First-principles data

PBEsol predicts that KTaO3 (Pm-3m) (+1% biaxial strain in the (110) plane, other dimensions held) has an energy relative to the unstrained cell of 3.446 meV/atom and a mean in-plane stress, positive in tension of 4.638 GPa.